[r2SCAN meta-GGA] Ba3Au2In4 (C2/m): electron occupation of the 5p subshell per barium atom = 5.9, occupied Ba 5p band centre relative to E_F = -13.69 eV, electron occupation of the 5d subshell per gold atom = 9.8, occupied Au 5d band centre relative to E_F = -4.24 eV, electron occupation of the 5s subshell per indium atom = 1.4, occupied In 5s band centre relative to E_F = -5.12 eV
[r2SCAN meta-GGA] SrPt₂InSn (P2₁/m, monoclinic): electron occupation of the 5d subshell per platinum atom = 9.2, occupied Pt 5d band centre relative to E_F = -3.29 eV, electron occupation of the 5s subshell per indium atom = 1.3, occupied In 5s band centre relative to E_F = -5.70 eV, electron occupation of the 5p subshell per indium atom = 2.2, occupied In 5p band centre relative to E_F = -3.04 eV
[r2SCAN meta-GGA] Ba₂Mn₅Ge₄ (C2/m, monoclinic): electron occupation of the 5p subshell per barium atom = 6.0, occupied Ba 5p band centre relative to E_F = -13.73 eV, electron occupation of the 3d subshell per manganese atom = 5.6, occupied Mn 3d band centre relative to E_F = -3.11 eV, electron occupation of the 4s subshell per germanium atom = 1.6, occupied Ge 4s band centre relative to E_F = -8.45 eV
[r2SCAN+rVV10] AgAuIn2Se4 (I-42m): electron occupation of the 5p subshell per indium atom = 1.5, electron occupation of the 4p subshell per selenium atom = 4.6, occupied Se 4p band centre relative to E_F = -3.38 eV
[r2SCAN+rVV10] Ba₆P₂NF₃ (C2/m, monoclinic): electron occupation of the 5p subshell per barium atom = 6.0, centre of gravity of the occupied Ba 5p states with respect to the top of the valence band = -12.86 eV, electron occupation of the 3p subshell per phosphorus atom = 4.8, centre of gravity of the occupied P 3p states with respect to the top of the valence band = -0.55 eV, electron occupation of the 2p subshell per nitrogen atom = 4.7, centre of gravity of the occupied N 2p states with respect to the top of the valence band = -0.68 eV
[r2SCAN meta-GGA] Li₂LaNpO₂Se₂ (P4mm, tetragonal): electron occupation of the 5d subshell per lanthanum atom = 1.2, centre of gravity of the occupied La 5d states with respect to the top of the valence band = -4.73 eV, electron occupation of the 4f subshell per lanthanum atom = 0.2, centre of gravity of the occupied La 4f states with respect to the top of the valence band = -3.89 eV, electron occupation of the 6d subshell per neptunium atom = 1.3, centre of gravity of the occupied Np 6d states with respect to the top of the valence band = -4.60 eV
[r2SCAN meta-GGA] Ba₃Co₄Ge₄ (I4̄3m, cubic): electron occupation of the 4p subshell per germanium atom = 3.5, occupied Ge 4p band centre relative to E_F = -2.35 eV
[r2SCAN meta-GGA] Sc₂ZrSn (P4/mmm, tetragonal): electron occupation of the 5p subshell per tin atom = 3.3, occupied Sn 5p band centre relative to E_F = -2.85 eV
[r2SCAN+rVV10] ordered CsHg₀.₅Cd₀.₅Cl₃ (Fm3̄m, cubic): electron occupation of the 5p subshell per cesium atom = 6.0, centre of gravity of the occupied Cs 5p states with respect to the top of the valence band = -6.35 eV, electron occupation of the 5d subshell per mercury atom = 10, centre of gravity of the occupied Hg 5d states with respect to the top of the valence band = -5.50 eV, electron occupation of the 4d subshell per cadmium atom = 10, centre of gravity of the occupied Cd 4d states with respect to the top of the valence band = -7.16 eV
[r2SCAN+rVV10] C₅H₁₀N₂O₇P₂ (P1̄, triclinic): electron occupation of the 2p subshell per carbon atom = 2.8, centre of gravity of the occupied C 2p states with respect to the top of the valence band = -5.15 eV, electron occupation of the 1s subshell per hydrogen atom = 0.5, centre of gravity of the occupied H 1s states with respect to the top of the valence band = -6.85 eV, electron occupation of the 3p subshell per phosphorus atom = 1.4, centre of gravity of the occupied P 3p states with respect to the top of the valence band = -5.72 eV
[r2SCAN meta-GGA] EuOsIrSi₂ (I4̄m2, tetragonal): electron occupation of the 5d subshell per iridium atom = 8.1, occupied Ir 5d band centre relative to E_F = -3.40 eV, electron occupation of the 3p subshell per silicon atom = 2.7, occupied Si 3p band centre relative to E_F = -3.98 eV
[r2SCAN meta-GGA] terbium hexaboride (TbB₆) (Pm3̄m, cubic): electron occupation of the 5d subshell per terbium atom = 1.7, occupied Tb 5d band centre relative to E_F = -4.75 eV, electron occupation of the 2p subshell per boron atom = 2.5, occupied B 2p band centre relative to E_F = -6.28 eV